Formula; Symmetry; Theory; Remark; Result
melt-quenched amorphous Ti–Bi–O (24.3 at.% Ti, 10.9 at.% Bi and 64.9 at.% O); -; r²SCAN+rVV10; "a learned potential made the glass; this method failed its lab check; its conductivities tend to be low"; "harmonic Allen-Feldman heat conductivity at 300 K 0.888 W m-1 K-1; thermal diffusivity coefficient at 300 K 0.363 mm²/s"
RbGd2CuS4; #63; r²SCAN shifted to the HSE06 gap; -; "computed absorption onset relative to the band gap 0.93 eV; direct-transition absorption onset at α = 10 × 10⁴ cm⁻¹ 3.31 eV; direct contribution to the absorption coefficient at 589 nm 0.057 per μm; photovoltaic efficiency limit of a 0.5 μm film from direct optical transitions 11.1 %"
ScAgCr2O8; I-4m2; M06; -; computed Eg 2.89 eV
CdV2O6; C2/m; Meep, on r²SCAN+U with the gap of HSE06; -; "extinction ratio of the wire grid at 193 nm 37.2 dB; transmittance of the wire-grid polariser at a wavelength of 193 nm 25 %"